## MgO (Fm-3m), F on O's site next to Sc on Mg's site
HSE06 results
charge-state transition level (2+/+) referenced to the VBM: 5.53 eV
charge-state transition level (2+/+) under the CBM: 1.01 eV
charge-state transition level (+/0) referenced to the VBM: 6.38 eV
charge-state transition level (+/0) under the CBM: 0.16 eV

## α-magnesium orthogermanate, interstitial O
HSE06 results
charge-state transition level (2+/+) referenced to the VBM: 0.19 eV
charge-state transition level (2+/+) under the CBM: 5.28 eV
charge-state transition level (+/0) referenced to the VBM: 1.13 eV
charge-state transition level (+/0) under the CBM: 4.35 eV
charge-state transition level (0/2-) referenced to the VBM: 3.82 eV
charge-state transition level (0/2-) under the CBM: 1.65 eV

## CaBi2O4 (C2/m), Bi on Ca's site
HSE06 results
charge-state transition level (3+/+) referenced to the VBM: 1.11 eV
charge-state transition level (3+/+) under the CBM: 1.81 eV

## HgMg2S3 (Fdd2), Pm-for-Hg substitution
r2SCAN with HSE06 band edges results
remark: further charges may be stable; 4f levels left out
charge-state transition level (+/-) referenced to the VBM: 2.63 eV
charge-state transition level (+/-) under the CBM: 0.12 eV

## PdSe2 (palladium diselenide) (P21/c), Cl-for-Se substitution
HSE06 results
remark: further charges may be stable
charge-state transition level (0/-) referenced to the VBM: 0.69 eV
charge-state transition level (0/-) under the CBM: 0.35 eV

## ordered AgAlSe1.5S0.5 (C2), Co-for-Al substitution
HSE06 results
charge-state transition level (+/0) referenced to the VBM: 0.01 eV
charge-state transition level (+/0) under the CBM: 2.49 eV
charge-state transition level (0/-) referenced to the VBM: 0.38 eV
charge-state transition level (0/-) under the CBM: 2.12 eV

## orthorhombic arsenic pentoxide, Ge-for-As substitution, Wyckoff position 4a (0.12, 0.65, 0.9)
r2SCAN with HSE06 band edges results
charge-state transition level (0/-) referenced to the VBM: 1.54 eV
charge-state transition level (0/-) under the CBM: 2.23 eV

## coesite (silica), F-for-O substitution, 8f lattice site located at 0.21, 0.46, 0.98
DD-RSH-CAM results
charge-state transition level (+/0) referenced to the VBM: 7.34 eV
charge-state transition level (+/0) under the CBM: 3.17 eV
charge-state transition level (0/-) referenced to the VBM: 7.74 eV
charge-state transition level (0/-) under the CBM: 2.77 eV